amorphous Zn0.2Sn0.2O0.6, O monovacancy, arithmetic mean over sites | HSE06 hybrid DFT (remark: this method failed its lab check; a learned potential made the glass; only 3 of 6 sites gave a value; often metastable) | (0/2−) transition level above the valence band: 3.37 eV | (0/2−) transition level below the conduction band: -0.85 eV
amorphous Al0.4O0.6, Pd on the Al site, arithmetic mean over sites | HSE06 hybrid DFT (remark: this method failed its lab check; a learned potential made the glass) | (2−/3−) triple acceptor level above the valence band: 4.53 eV | (2−/3−) triple acceptor level below the conduction band: 0.93 eV | (−/3−) transition level above the valence band: 4.09 eV | (−/3−) transition level below the conduction band: 1.37 eV
ordered Mg0.75Zn0.25O (P4/mmm, no. 123), Mg monovacancy, Wyckoff position 2h (0.5, 0.5, 0.25) | r2SCAN with HSE06 band edges (remark: further charges may be stable) | (−/2−) double acceptor level above the valence band: 0.79 eV | (−/2−) double acceptor level below the conduction band: 3.74 eV
Ag3TaS4 (P-43m, no. 215), W on the Ta site | r2SCAN+rVV10 with HSE06 band edges | (+/0) donor level above the valence band: 1.25 eV | (+/0) donor level below the conduction band: 1.53 eV | (0/−) acceptor level above the valence band: 2.37 eV | (0/−) acceptor level below the conduction band: 0.41 eV
amorphous Te0.3333O0.6667, W on the Te site, arithmetic mean over sites | HSE06 hybrid DFT (remark: this method failed its lab check; a learned potential made the glass; the carrier often lies away from the defect) | (+/0) donor level above the valence band: 2.08 eV | (+/0) donor level below the conduction band: 1.84 eV | (0/−) acceptor level above the valence band: 2.69 eV | (0/−) acceptor level below the conduction band: 1.23 eV | (2+/0) transition level above the valence band: 2.43 eV | (2+/0) transition level below the conduction band: 1.49 eV
CuScSb2S5 (Cmc2_1, no. 36), Sn on the Sb site, on the 4a site, fractional coordinates 0, 0.35, 0.78 | r2SCAN+rVV10 with HSE06 band edges | (0/−) acceptor level above the valence band: 0.03 eV | (0/−) acceptor level below the conduction band: 1.55 eV
beta-trisilicon tetranitride (P6_3/m, no. 176), H interstitial neighboring Ti on the Si site | HSE06 hybrid DFT (remark: some electrons of Ti_Si–H_i(-3) may be the host's own) | (2−/3−) triple acceptor level above the valence band: 5.65 eV | (2−/3−) triple acceptor level below the conduction band: 0.13 eV
Mg6ZrO8 (Fm-3m), Zr on Mg's site | HSE06 hybrid DFT (remark: The perfect crystal gains by a distortion that a defect or a carrier set off in another calculation, so it is probably unstable at 0 K, and these numbers are for the undistorted form) | (2+/+) double donor level above the valence band: 4.54 eV | (2+/+) double donor level below the conduction band: 1.67 eV | (+/0) donor level above the valence band: 4.90 eV | (+/0) donor level below the conduction band: 1.31 eV | (0/−) acceptor level above the valence band: 5.49 eV | (0/−) acceptor level below the conduction band: 0.73 eV
ordered Hf0.5Zr0.5O2 (Pc, no. 7), Si on the Hf site neighboring Al on the Zr site, ordered alloy structure | HSE06 hybrid DFT | (0/−) acceptor level above the valence band: 1.12 eV | (0/−) acceptor level below the conduction band: 4.46 eV
spinel tritin tetranitride (Fd-3m, no. 227), Nb on the Sn site, on the 8a site, fractional coordinates 0.12, 0.12, 0.12 | HSE06 hybrid DFT | (+/0) donor level above the valence band: 1.64 eV | (+/0) donor level below the conduction band: 0.00 eV
monoclinic hafnium(IV) oxide (P2_1/c, no. 14), Cu interstitial neighboring N on the O site | HSE06 hybrid DFT (remark: the host may rearrange around N_O–Cu_i(-2)) | (0/2−) transition level above the valence band: 5.21 eV | (0/2−) transition level below the conduction band: 0.47 eV
RhAs2 (P21/c), interstitial H | r2SCAN with HSE06 band edges (remark: further charges may be stable) | (+/−) transition level above the valence band: 0.69 eV | (+/−) transition level below the conduction band: 0.04 eV
NdCuS2 (P2_1/c, no. 14), S interstitial | r2SCAN with HSE06 band edges (remark: further charges may be stable; 4f levels left out) | (0/2−) transition level above the valence band: 1.78 eV | (0/2−) transition level below the conduction band: 0.29 eV
chalcopyrite cadmium silicon diarsenide (I-42d, no. 122), P on the Si site | r2SCAN with HSE06 band edges (remark: further charges may be stable) | (+/−) transition level above the valence band: 1.18 eV | (+/−) transition level below the conduction band: 0.25 eV
cuprite red copper oxide, Zn on the Cu site neighboring Cl on the O site | HSE06 hybrid DFT (remark: the host may rearrange around Cl_O–Zn_Cu(-1); the host may rearrange around Cl_O–Zn_Cu(-2)) | (−/2−) double acceptor level above the valence band: 1.99 eV | (−/2−) double acceptor level below the conduction band: 0.04 eV
Ag6Mo10O33 (P-1), O vacancy, site 2i at 0.11 0.67 0.02 | r2SCAN with HSE06 band edges (remark: further charges may be stable) | (2+/+) double donor level above the valence band: 2.11 eV | (2+/+) double donor level below the conduction band: 1.01 eV | (+/0) donor level above the valence band: 2.16 eV | (+/0) donor level below the conduction band: 0.96 eV